S1 Sb2 Se1 Te1 (P2_1/m, monoclinic) was studied in GGA-PBEsol, where its unit-cell volume (Z = 2) equals 278.9 Å³.
Within PET-OMAD-S (machine-learned potential), Al4 Ba1 La1 (P6/mmm, hexagonal) is found to have a unit-cell volume of 157.3 Å³, a number of atoms in the cell of 6 and a volume per atom of 26.21 Å³.
Y2Sc5GaN8 (P4/mmm) was studied in GGA-PBEsol, where its unit-cell volume (16 atoms) equals 189.4 Å³.
Within r2SCAN+D3(BJ), Al2 K1 Rb1 Te4 (P2/m, monoclinic) is found to have a unit-cell volume of 285.5 Å³, a number of formula units Z of 1 and a volume per atom of 35.69 Å³.
Within r2SCAN+rVV10, CaSiP2 (Fdd2) is found to have a unit-cell volume of 690.9 Å³ and a number of formula units Z of 8.
Within HSE, Bi1 Fe1 O6 Y2 (R3, rhombohedral) (remark: not the ground state) is found to have a unit-cell volume (hexagonal axes) of 415.8 Å³ and a number of formula units Z of 3.
Within r²SCAN, Al4 Nb1 Ti1 (Amm2, orthorhombic) is found to have a unit-cell volume of 189.9 Å³ and a number of atoms in the cell of 12.
Within DFT-LDA, Ag1 Hg1 Rb1 Se2 (I-4m2, tetragonal) is found to have a unit-cell volume of 250.9 Å³ and a number of formula units Z of 2.
In2 Na2 S3 (C2/m, monoclinic) was studied in PET-MAD-S 1.6 (machine-learned potential), where its unit-cell volume equals 688.5 Å³ and its number of formula units Z equals 4.
F8 Sb1 V1 (P1, triclinic) was studied in r2SCAN+rVV10, where its unit-cell volume equals 276.0 Å³ and its number of formula units Z equals 2.
In2 O7 Ti2 (C2/m, monoclinic) was studied in r²SCAN, where its unit-cell volume equals 301.2 Å³ and its number of formula units Z equals 2.
Within r2SCAN+D3(BJ)+SOC, Ba1 P2 Rh2 (I4/mmm, tetragonal) is found to have a unit-cell volume (10 atoms) of 194.7 Å³.
Within r2SCAN+rVV10, Ag1 Ca1 Sc1 Te3 (Cmcm, orthorhombic) is found to have a unit-cell volume (24 atoms) of 660.0 Å³.
Ag3AlB8 (P6/mmm) was studied in GGA-PBEsol, where its unit-cell volume (Z = 1) equals 117.4 Å³ and its volume per atom equals 9.780 Å³.
Cu1 Pb4 S2 Te3 (I4mm, tetragonal) was studied in PET-OMat-S (machine-learned potential), where its unit-cell volume equals 603.4 Å³, its number of atoms in the cell equals 20 and its volume per atom equals 30.17 Å³.
Ba1 O2 Zn1 (Cmcm, orthorhombic) was studied in DFT-LDA, where its unit-cell volume (16 atoms) equals 235.0 Å³.